{"compound": "Fe3Pd5", "space_group": "Cmmm", "method": "DFT (r2SCAN)", "atomic volume [Å3/atom]": 14.1}
{"compound": "BiIn2AlSe6", "space_group": "C2/c, no. 15", "method": "r²SCAN+rVV10", "valence-band hole effective mass at an angle of 7° to the reciprocal axis a* [mₑ]": 1.2, "hole eff. mass (7° from c) [mₑ]": 1.4, "b-axis hole mass mh,b [mₑ]": 3.0}
{"compound": "dicalcium silicide", "space_group": "Fm-3m, no. 225", "method": "PET-OMat-S (machine-learned potential)", "atomic volume [Å3/atom]": 30.6}
{"compound": "Sr2P2Se6", "space_group": "P21/c, no. 14", "method": "DFT (r2SCAN)", "elastic shear modulus [GPa]": 15, "elastic modulus [GPa]": 38}